Crystal; Space group; Theory; Result
LiGeNO; R3m; PET-OMat-S (machine-learned potential); "unit cell volume (hexagonal axes) 132.3 Å³; number of atoms in the cell 12; volume per atom 11.03 Å³"
Mn3S2Se; Immm; LDA; "unit cell volume 176.9 Å³; number of atoms in the cell 12"